First-principles data

DFT (r2SCAN) run on spinel Hf3N4 finished: highest polar LO phonon frequency = 720 1/cm
DFT (r2SCAN) run on Sr2RhIrSn4 (Amm2) finished: CIELAB lightness L* = 70, redness (a*) = 3, CIELAB b* = 1, chroma C* = 3
r2SCAN+rVV10 run on C18H16N14O2Zn (P-1) finished: occupation n_2p per N atom = 3.4, barycentre of the filled part of the N 2p band referenced to the valence band edge Ev = -4.30 eV, occupation n_1s per H atom = 0.6, barycentre of the filled part of the H 1s band referenced to the valence band edge Ev = -6.36 eV
DFT-PBEsol run on CaPdAg (Imma) finished: average volume per atom = 19.6 Å³ per atom
r2SCAN+rVV10 run on Pb3O2(SO3) (Cmc21) finished: mean Bader charge on lead atoms = 1.33 e, mean Bader charge on sulfur atoms = 2.57 e, mean Bader charge on oxygen atoms = -1.31 e
HSE06 + SOC run on NaInO2 (R-3m), electrons finished: S at carrier concentration 1e+18 cm⁻³ and T = 900 K = -485 μV K⁻¹, S at carrier concentration 1e+19 cm⁻³ and T = 900 K = -290 μV K⁻¹, S at carrier concentration 1e+20 cm⁻³ and T = 900 K = -119 μV K⁻¹
DFT (r2SCAN) run on TiIrAgAl6 (P4mm), in the TiIrCuAl6 lattice finished: near-Fermi-level density of states (DOS, window half-width ≈ 0.2 eV) = 0.357 states/eV per atom
DFT (r2SCAN) run on Sr3Pd4Ge4 (Immm) finished: temperature coefficient of resistivity at room temperature = 0.35 % per K, electrical resistivity at 77 K = 8.8 μΩ-cm, 8 nm wire resistivity at room temperature along the best of three axes = 40 μΩ-cm, 300 K current-weighted mean free path of conduction electrons = 4.9 nm, τ_Drude (300 K) = 7.6 fs, electronic heat conductivity λe at room temperature by the Wiedemann–Franz–Lorenz law = 17 W/m·K